orthorhombic BeIr2O4 [Pnma], ion: Cu, by: interstitial, directions: 1
functional: a learned potential (on structures that it relaxed and DFT didn't)
MLIP migration barrier of interstitial Cu along the lowest-energy path: 1.48 eV